Computed values

- MnFe7(PO4)8 [Pm]: r²SCAN+U shear modulus μ 51.9 GPa, tensile modulus 121 GPa, lateral contraction ratio ν 0.16, ρ 3.64 g/cm^3, B 59.5 GPa, A_U 0.35
- monoclinic KLi₂(OH)₃ [#11]: r²SCAN+rVV10 electron band mass 0.55 m0